First-principles data

intermetallic Pd₄Ag₂ZnHg (#47) (superlattice with 3/3 periodicity) was studied in DFT (PBEsol), where its formation energy equals -0.24 eV per atom.
Within hybrid DFT (HSE06), the point defect v_O in lutetium zirconium oxide (Lu₄Zr₃O₁₂) (#1) (1a (0.57, 0.12, 0.46)) (remark: further charges may be stable) is found to have a (-/2-) level relative to the valence band maximum of 5.32 eV and a (-/2-) level's depth below the conduction band minimum of 0.63 eV.
The (001) surface of MgPtAu2O4 (P2/m) (ending in 2 Au over 2 O, from the bulk band edges) was studied in hybrid DFT (HSE06), where its conduction band minimum below the vacuum level equals 4.41 eV.
Within DFT (r2SCAN), intermetallic HoAgPb (0001) (#186) (outermost layer Ag, subsurface Pb) is found to have an electron work function of 4.73 eV.
Within r²SCAN+rVV10, P₁₅H (#2) is found to have a hole mass 16° off [1−10] of 0.37 m_0, a mh at 9° to the (001) plane normal of 1.7 m_0 and a hole mass 9° off [110] of 2.6 m_0.
O vacancy in Ba3P6O6N8 (P-3) (in equilibrium with the phases into which the crystal would decompose) was studied in r²SCAN with HSE06 band edges (remark: further charges may be stable), where its defect formation enthalpy with the Fermi energy at midgap equals 1.03 eV.
actinium copper uranium sulfide (Ac₂CuUS₆) (#12) was studied in DFT (r2SCAN), where its electron mass 23° off the ab-plane normal equals 2.8 m_0, its electron effective mass along the b axis equals 7.9 m_0 and its electron effective mass at 3° from [10−1] equals 10 m_0.
Within r²SCAN+rVV10, OsSe₂ (osmium diselenide) (#12) is found to have an Os 5d orbital occupancy per atom of 6.7, a band center ε_5d − E_VBM of occupied Os states of -3.09 eV, a Se 4p orbital occupancy per atom of 4.2 and a band center ε_4p − E_VBM of occupied Se states of -3.92 eV.